| Formula | Symmetry | Functional | Remark | Magnetic moment per formula unit [μB] |
|---|---|---|---|---|
| Fe4CdB4Pb | Cmmm | r2SCAN | another spin order may be lower | 6.85 |
| VKCsF7 | Cmme | r2SCAN+U | - | 0.00 |
| NbTaCu3O8 | P1 | HSE06 | not the ground state | 3.00 |
| NbLi7O6 | R3 | r2SCAN | - | 0.00 |
| Ni2Pt3Fe5 | P4/mmm | rSCAN | another spin order may be lower | 17.45 |
| IrCa5Ge2 | Fmmm | r2SCAN | - | 0.00 |
| TmNi2Ge2 | I4/mmm | r2SCAN | 4f moments left out | 0.00 |
| Ni2Co3Fe | C2/m | HSE12s | another spin order may be lower | 11.52 |
| ZnSrGe | P6_3/mmc | r2SCAN | - | 0.00 |
| PtSiSb | Pbca | r2SCAN | - | 0.00 |
| Bi2CaO4 | P1 | r2SCAN | - | 0.00 |
| dolomite-type SrSnB2O6 | - | PBE | - | 0.00 |
| V6P4O19H3F | P1 | r2SCAN+U | - | 0.00 |
| Ru2BaSi2 | I4/mmm | PBE | - | 0.00 |
| GeF3 | P2_1/m | PBE0 | - | 0.00 |
| Fe4SrBa3O10 | C2 | r2SCAN | - | 0.00 |
| SbSeOF7 | P21/m | r2SCAN+D4 | - | 0.00 |
| Na4Sn2Si3O12 | R-3c | r2SCAN | - | 0.00 |
| Ag2CuHf | Fm-3m | r2SCAN | - | 0.00 |
| Co2RuSn | Fm-3m | r2SCAN | - | 5.07 |
| Ba2LaAs2Cl | P-3m1 | HSE06 | - | 0.00 |
| rock-salt NiO | - | PBE | doubtful; other calculations of this phase find no net moment | 1.54 |
| Heusler-type Mn3Si | - | PBE | doubtful | 1.01 |
| SnRh2Y6 | Immm | r2SCAN | - | 0.00 |
| CrSiO3 | Pnma | r2SCAN+U | - | 0.00 |
| PtFe2Ru | P4/mmm | PBEsol | - | 0.00 |
| CdSrRb2I6 | I4/m | r2SCAN+rVV10 | - | 0.00 |
| BiLa3Se2 | P-3m1 | r2SCAN | - | 0.00 |
| Hg3UBr6 | Pnnm | r2SCAN+rVV10 | - | 0.00 |
| AlBAs2 | I-42d | HSEsol | - | 0.00 |
| Mg10Ge2Sb2Te3 | C2 | PBE | - | 0.00 |
| OsGd2 | I4/mmm | r2SCAN+rVV10 | - | 0.00 |